crystal & symmetry & theory & result \\
\hline
PdSn & Pnma & MACE-MPA-0 (machine-learned potential) & unit-cell volume (8 atoms) 159.5 Å³; volume per atom 19.94 Å³ \\
Ge4 S2 Se1 Te1 & R3m & HSE06 & unit-cell volume (hexagonal axes) 554.0 Å³; number of formula units Z 3 \\
Co1 Zr5 & P4/mmm & HSE06 & unit-cell volume 124.0 Å³; number of atoms in the cell 6 \\
Ag1 Pd2 Pt3 & P-3m1 & r2SCAN & unit-cell volume (Z = 1) 92.46 Å³ \\
CoRh2Se2O2 & Imma & PBEsol & unit-cell volume 376.3 Å³; number of formula units Z 4 \\
Sc3Ag2Al7 & R-3m & r2SCAN & unit-cell volume (hexagonal axes, Z = 3) 641.5 Å³ \\
C1 Hf4 N3 & P3m1 & PBEsol & unit-cell volume 93.12 Å³; number of formula units Z 1 \\
C1 Ti1 W1 & P3m1 & revPBE & unit-cell volume 38.29 Å³; number of formula units Z 1; volume per atom 12.76 Å³ \\
perovskite BaZrS3 & Pnma & PET-OMat-S (machine-learned potential) & unit-cell volume (Z = 4) 508.1 Å³; volume per atom 25.41 Å³ \\
gallium phosphate (GaPO$_{4}$) & I-4 & HSE06 & unit-cell volume (12 atoms) 185.3 Å³; volume per atom 15.44 Å³ \\
YZrCd2 & P4/mmm & vdW-DF & unit-cell volume (Z = 1) 98.37 Å³; volume per atom 24.59 Å³ \\
Ir1 Ru3 & P6$_{3}$/mmc & PET-OMAD-S (machine-learned potential) & unit-cell volume 107.8 Å³; number of atoms in the cell 8 \\
Au1 In2 Sc3 & P4/mmm & HSE06 & unit-cell volume 129.2 Å³; number of formula units Z 1; volume per atom 21.54 Å³ \\
Ca1 S6 Sn1 Sr4 & C2/m & r2SCAN & unit-cell volume 637.2 Å³; number of formula units Z 2; volume per atom 26.55 Å³ \\
In3 Pt12 W1 & P4/mmm & r2SCAN & unit-cell volume (16 atoms) 255.5 Å³ \\
Ca2 Pb1 Se3 & P-3m1 & WC & unit-cell volume 159.2 Å³; number of atoms in the cell 6 \\